{"formula": "Ca3In", "sg": "P63/mmc", "xc": "DFT (r2SCAN)", "EFG V_zz (Ca) [×10²¹ V/m²]": -0.47, "EFG asymmetry parameter η at the Ca site": 0.27, "magnitude of e²qQ/h at the Ca site [MHz]": 0.464, "position of the highest-frequency peak in the calcium NQR spectrum [MHz]": 0.099, "EFG V_zz (In) [×10²¹ V/m²]": -4.85, "EFG asymmetry parameter η at the In site": 0.00}
{"formula": "SrTiO₃(100) (Pm3̄m) covered by CaMg₂Sb₂(0001) (P3̄m1)", "xc": "r2SCAN+rVV10", "interfacial work of separation [J/m^2]": 1.37, "shortest interatomic distance across the interface [Å]": 2.04, "interface dipole Δ [eV]": -0.0740}